Computed values

- Nd2O2(O2) [C2/m]: DFT (r2SCAN) stiffness coefficient c11 207 GPa, stiffness coefficient c12 126 GPa, stiffness coefficient c13 98.6 GPa, stiffness coefficient c22 225 GPa, stiffness coefficient c23 106 GPa, stiffness coefficient c33 195 GPa
- AlGaBaSe4 [P4/nbm]: r2SCAN+rVV10 stiffness coefficient c11 53.2 GPa, stiffness coefficient c12 18.1 GPa, stiffness coefficient c13 17.8 GPa, stiffness coefficient c33 85.9 GPa, stiffness coefficient c44 17.9 GPa, stiffness coefficient c66 14.4 GPa
- Cu3Zn7 [C2/m]: DFT (r2SCAN) stiffness coefficient c46 3.6 GPa
- W2RhIr2B5 [Imm2]: DFT (r2SCAN) stiffness coefficient c11 609 GPa, stiffness coefficient c12 156 GPa, stiffness coefficient c13 150 GPa, stiffness coefficient c22 640 GPa, stiffness coefficient c23 219 GPa, stiffness coefficient c33 512 GPa
- Bi3LaSr3 [P2_13]: r2SCAN+rVV10 stiffness coefficient c11 79.5 GPa, stiffness coefficient c12 16.5 GPa, stiffness coefficient c44 19.3 GPa
- SrCa6Zn2 [C2/m]: DFT (r2SCAN) stiffness coefficient c44 12.8 GPa, stiffness coefficient c55 10.6 GPa, stiffness coefficient c66 15.4 GPa, stiffness coefficient c15 -1.9 GPa, stiffness coefficient c25 -2.0 GPa, stiffness coefficient c35 2.5 GPa
- Zn7S2O18H10 [P-1]: DFT (r2SCAN) stiffness coefficient c44 31.8 GPa, stiffness coefficient c55 25.7 GPa, stiffness coefficient c66 21.7 GPa, stiffness coefficient c14 -8.2 GPa, stiffness coefficient c15 6.4 GPa, stiffness coefficient c16 5.7 GPa
- BaCaMgP2 [Cmc21]: r2SCAN+rVV10 and r2SCAN stiffness coefficient c11 108 GPa, stiffness coefficient c12 40.3 GPa, stiffness coefficient c13 25.0 GPa, stiffness coefficient c22 95.3 GPa, stiffness coefficient c23 29.8 GPa, stiffness coefficient c33 65.1 GPa
- Rh7Sc3P4 [C2/m]: DFT (r2SCAN) stiffness coefficient c46 1.7 GPa
- Ba4OI6 [P6_3mc]: r2SCAN+rVV10 and r2SCAN stiffness coefficient c11 44.5 GPa, stiffness coefficient c12 18.9 GPa, stiffness coefficient c13 17.8 GPa, stiffness coefficient c33 36.6 GPa, stiffness coefficient c44 10.7 GPa
- AlCr2B2 MAB phase: DFT (r2SCAN) stiffness coefficient c44 165 GPa, stiffness coefficient c55 231 GPa, stiffness coefficient c66 178 GPa
- CrMgB4 [Pbam]: DFT (r2SCAN) stiffness coefficient c11 433 GPa, stiffness coefficient c12 139 GPa, stiffness coefficient c13 46.2 GPa, stiffness coefficient c22 429 GPa, stiffness coefficient c23 43.9 GPa, stiffness coefficient c33 330 GPa
- C19H12CoN4O4 [Cc]: r2SCAN+rVV10 stiffness coefficient c44 8.6 GPa, stiffness coefficient c55 2.3 GPa, stiffness coefficient c66 1.9 GPa, stiffness coefficient c15 4.3 GPa, stiffness coefficient c25 1.0 GPa, stiffness coefficient c35 0.8 GPa
- K4Ni(N3)6·2H2O [P-1]: DFT (r2SCAN) stiffness coefficient c11 33.8 GPa, stiffness coefficient c12 20.0 GPa, stiffness coefficient c13 12.4 GPa, stiffness coefficient c22 57.9 GPa, stiffness coefficient c23 17.7 GPa, stiffness coefficient c33 34.5 GPa
- WGdN3 [P2_1/m]: DFT (r2SCAN) stiffness coefficient c44 84.6 GPa, stiffness coefficient c55 42.0 GPa, stiffness coefficient c66 67.2 GPa, stiffness coefficient c15 17.9 GPa, stiffness coefficient c25 -2.0 GPa, stiffness coefficient c35 -5.9 GPa
- Sn2InAuBa [I4mm]: DFT (r2SCAN) stiffness coefficient c11 73.2 GPa, stiffness coefficient c12 43.1 GPa, stiffness coefficient c13 46.2 GPa, stiffness coefficient c33 76.8 GPa, stiffness coefficient c44 29.4 GPa, stiffness coefficient c66 23.4 GPa